[PBEsol] orthorhombic Ni₃SnSiP [Cmc2₁]: cell volume (Z = 4) = 324.2 Å³
[SCAN+rVV10] trigonal Nb₂MoReSe₈ [P3m1]: conventional cell volume (Z = 1) = 256.8 Å³
[PBEsol] monoclinic NiAgIr₃ [Cm]: unit cell volume (Z = 2) = 138.7 Å³
[PET-OMat-S (machine-learned potential)] tetragonal MnCo₂Al₄ [P4/mmm] (remark: not the ground state): volume of the conventional unit cell (7 atoms) = 93.21 Å³